Formula, Symmetry, Case, Functional, Result
Au2AgZn, "P4/mmm, no. 123", at 8 gigapascals, hybrid DFT (HSE06), lowest optical phonon at the zone centre (negative if imaginary) 72.85 cm⁻¹
triclinic Mg2V2O7, -, "ε_[100] = +0.8%, uniaxial", DFT (PBEsol), lowest optical phonon at the zone centre (negative if imaginary) 65.76 cm⁻¹; mean electronic relative permittivity 4.056; long-wavelength refractive index (mean over directions) 2.014
SrCaI4, "P2/m, no. 10", -2% (100) biaxial strain, rev-vdW-DF2, lowest optical phonon at the zone centre (negative if imaginary) 38.05 cm⁻¹
In2Al3PAs4, I-4m2, at 8 GPa, DFT (PBEsol), lowest optical phonon at the zone centre (negative if imaginary) 37.39 cm⁻¹